Calculated properties

r²SCAN+U gives monoclinic Li2FeP2O7 (P21, no. 4) a density of states effective mass for electrons of 17 m_0, an effective density of states in the conduction band at 300 K of 1.7e+21 cm⁻³, an energy distance to the next-lowest conduction band with the same spin orientation of 0.13 eV, a valence band DOS mass of 23 m_0, an effective valence band density of states (300 K) of 2.8e+21 cm⁻³ and an energy separation to the next valence band of the same spin of 1.46 eV.

r²SCAN + SOC gives holes in monoclinic silver lead oxide Ag2PbO2 (C2/c, no. 15) a S (900 K, doping 1e+18 cm⁻³) of 752 μV/K, a S (900 K, doping 1e+19 cm⁻³) of 555 μV/K, a S (900 K, doping 1e+20 cm⁻³) of 358 μV/K and a S (900 K, doping 1e+21 cm⁻³) of 167 μV/K.

r²SCAN+rVV10 gives amorphous Ta55Hf45 oxide (remark: a learned potential made the glass; this method failed its lab check; its conductivities tend to be low) an AF thermal conductivity at 100 K of 0.373 W m-1 K-1, an AF thermal conductivity at 150 K of 0.502 W m-1 K-1, an AF thermal conductivity at 200 K of 0.598 W m-1 K-1, an AF thermal conductivity at 250 K of 0.670 W m-1 K-1, an AF thermal conductivity at 400 K of 0.795 W m-1 K-1 and an AF thermal conductivity at 500 K of 0.836 W m-1 K-1.

r²SCAN+rVV10 predicts that TlYSe2 (R-3m) has a n(Tl 6s) per atom summed over filled states of 1.9, a centroid of the occupied Tl 6s PDOS (E_VBM = 0) of -4.98 eV, a n(Tl 6p) per atom summed over filled states of 0.9, a n(Y 4d) per atom summed over filled states of 1.8, a n(Se 4p) per atom summed over filled states of 4.7 and a centroid of the occupied Se 4p PDOS (E_VBM = 0) of -2.69 eV.